Computed values

Calculations on Li2BeSi (Imm2) with HSE06 yield a cell volume of 93.00 Å³ and a number of atoms in the cell of 8. With r2SCAN, we obtain for Cd2SnMgO4 (P4mm) a unit cell volume (8 atoms) of 115.1 Å³ and a volume per atom of 14.39 Å³. Calculations on Li4SiO3(O2) (P21/m) with r2SCAN yield a cell volume V (Z = 2) of 187.0 Å³. With PBEsol, we obtain for corundum-type Mg4Ta2O9 (P-3c1) a volume of the conventional unit cell of 323.0 Å³, a number of formula units Z of 2 and a volume per atom of 10.77 Å³. With PBE, we obtain for Rh6BiSbAs3 (P-6m2) a unit cell volume of 184.0 Å³, a number of formula units Z of 1 and a volume per atom of 16.73 Å³. Calculations on zinc blende cadmium(II) telluride (F-43m) with r2SCAN yield a volume of the unit cell of 282.1 Å³ and a number of formula units Z of 4. Calculations on C5H5NO3S (P21/c) with HSE06+D3 yield a conventional cell volume of 582.2 Å³ and a number of formula units Z of 4. With PBE, we obtain for Cs2Au2Br5Cl (Fmm2) a volume of the conventional unit cell of 1463 Å³, a number of atoms in the cell of 40 and a volume per atom of 36.58 Å³. Calculations on KPb2Br5 (I4/mcm) with PBEsol yield a unit cell volume of 1006 Å³ and a number of formula units Z of 4. Calculations on Dy2Cu2Ge3 (Cmcm) with r2SCAN yield a volume of the unit cell (28 atoms) of 503.7 Å³. Calculations on Ba3Rh2O9 (R-3c) with r2SCAN yield a cell volume V (hexagonal axes, Z = 6) of 1203 Å³. Calculations on NaZn2ScS4 (P3m1) with r2SCAN yield a unit cell volume of 318.1 Å³ and a number of atoms in the cell of 16. Calculations on Co3Al2Ge2 (Immm) with r2SCAN+rVV10 yield a unit cell volume of 176.2 Å³ and a number of atoms in the cell of 14. With r2SCAN, we obtain for SrTbAl4 (Imm2) a cell volume V (Z = 2) of 275.9 Å³ and a volume per atom of 22.99 Å³. Calculations on trizinc dinitride (R-3c) with PBEsol yield a volume of the unit cell (hexagonal axes) of 334.0 Å³, a number of atoms in the cell of 30 and a volume per atom of 11.13 Å³. Calculations on Pt3B12S8 (R-3m) with r2SCAN yield a unit-cell volume (hexagonal axes) of 908.0 Å³, a number of atoms in the cell of 69 and a volume per atom of 13.16 Å³. Calculations on KBa3Ru2O9 (P63/mmc) with MACE-MPA-0 (machine-learned potential) yield a volume of the conventional unit cell of 533.2 Å³ and a number of atoms in the cell of 30. With PBE+U, we obtain for Mn5InO7 (P63/mmc) a unit cell volume (Z = 2) of 349.7 Å³. Calculations on Hf2ZrAl6 (P6/mmm) with r2SCAN yield a cell volume V of 158.4 Å³ and a number of formula units Z of 1. With LDA, we obtain for Co7Au2 (P-31m) a unit cell volume (9 atoms) of 105.1 Å³. Calculations on LaInSb2Te6 (Imm2) with PBEsol yield a cell volume V of 644.2 Å³ and a number of atoms in the cell of 20. Calculations on MgCd2P2 (P-3m1) with r2SCAN yield a unit cell volume (5 atoms) of 102.9 Å³ and a volume per atom of 20.58 Å³. With BEEF-vdW, we obtain for Zr4Si3Ge5 (Cm) a conventional cell volume of 428.7 Å³ and a number of formula units Z of 2. With r2SCAN, we obtain for CaLaPS (R3m) a unit cell volume (hexagonal axes) of 311.7 Å³ and a number of atoms in the cell of 12.